First-principles data

formula  symmetry  observed  functional  remark  result
InPt12Mg3  P4/mmm, no. 123  -  r²SCAN  -  ρλ figure of merit along the worst transport axis 12.5 ×10⁻¹⁶ Ω m²
NbCu3Se2S2  Cmm2, no. 35  -  r²SCAN  -  bulk elastic modulus 41 GPa
SnScCuSe3  Pnma, no. 62  -  r²SCAN shifted to the HSE06 gap  -  theoretical absorption onset relative to the band gap 0.13 eV; optical absorption edge at 10 μm⁻¹ (direct transitions only) 2.54 eV; direct contribution to the absorption coefficient at 589 nm 0.00 per μm; limiting efficiency of a 0.5-micrometre-thick solar cell based on the direct absorption spectrum 17.8 %
Gd deposited on GaAs(110)  -  Gd on GaAs: Schottky barrier for electrons 0.75 eV (film, 1e+16 carriers per cm³, MOCVD-grown GaAs, metal deposited in UHV, I-V)  r²SCAN with HSE06 band edges  this method failed a lab check: a barrier's change between two contacts on one III–V crystal; this method failed a lab check: a barrier's change between two nitrides or other such compounds on Si or Ge; 4f levels left out  n-type Schottky barrier 0.48 eV; p-type Schottky barrier 0.74 eV